compound & symmetry & method & remark & result \\
\hline
Co-Ni-Zn compound Co$_{2}$NiZn & P4/mmm, No. 123 & PBEsol & another spin order may be lower & magnetic moment 3.46 μB per formula unit \\
Rb$_{2}$Al$_{2}$Sb$_{2}$O$_{7}$ & P$\bar{3}$m1, No. 164 & r²SCAN+rVV10 & - & magnetic moment 0.00 μB per formula unit \\
lithium nickel phosphide Li$_{2}$NiP$_{2}$ & I$\bar{4}$m2, No. 119 & r²SCAN & - & total magnetic moment 0.00 μB/formula unit \\
rubidium potassium oxide RbKO & P$\bar{4}$3m, No. 215 & r²SCAN & - & magnetic moment per formula unit 0.00 μB \\
Li$_{3}$Y$_{2}$As$_{2}$P & P$\bar{3}$m1, No. 164 & r²SCAN+rVV10 & - & total magnetic moment 0.00 μB/formula unit \\
plutonium silicide PuSi$_{2}$ & Cmmm, No. 65 & r²SCAN & - & total magnetic moment 0.00 μB/formula unit \\
NaMo3O8 & C2/m & r²SCAN+U & - & total magnetic moment 0.00 μB/formula unit \\
MnHg2Ge2 & Fmmm & PBE & not the ground state & total magnetic moment 0.80 μB per formula unit \\
Cu-Rh-Co-Al compound Cu$_{2}$RhCoAl$_{4}$ & P4/mmm, No. 123 & LDA & - & total magnetic moment per formula unit 0.00 μB \\
barium iron niobium oxide Ba$_{3}$FeNb$_{2}$O$_{9}$ & P$\bar{3}$m1, No. 164 & PBEsol & other calculations of this phase find no net moment & total magnetic moment 4.00 μB/formula unit \\
Mg4CoZn & I4/mcm & r²SCAN & - & magnetic moment 0.00 μB/formula unit \\
La5Rh2Bi & I4/mcm & r²SCAN & - & magnetic moment 0.63 μB/formula unit \\